Crystal & Space group & Method & Result \\
\hline
Ba4OI6 & P6_3mc & r²SCAN+rVV10 & 5p-projected electron count per Ba site in the occupied bands 6.0; VBM-referenced center of mass of the occupied Ba 5p partial DOS -11.60 eV; 2p-projected electron count per O site in the occupied bands 5.5; VBM-referenced center of mass of the occupied O 2p partial DOS -0.74 eV; 5p-projected electron count per I site in the occupied bands 5.7; VBM-referenced center of mass of the occupied I 5p partial DOS -1.17 eV \\
ScNiSn & Pnma & r²SCAN+DMFT at 600 K with a fixed double counting, paramagnetic & PM-state E_gap (DMFT) 0.0 eV; DFT+DMFT mass enhancement factor 1.10; γ per formula unit (DMFT) 3.5 mJ/(mol K²); largest DMFT instantaneous on-site magnetic moment (z component) 0.96 μB; largest long-lived local moment of the paramagnet along a single axis from dynamical mean-field theory 0.00 μB \\